DFT results

Crystal; Space group; Theory; Result
calcite (CaCO3); -; PET-OMAD-S (machine-learned potential); "volume of the conventional unit cell (hexagonal axes) 364.4 Å³; number of atoms in the cell 30"
monoclinic Ni5Si; C2/m; r²SCAN; unit-cell volume (12 atoms) 125.5 Å³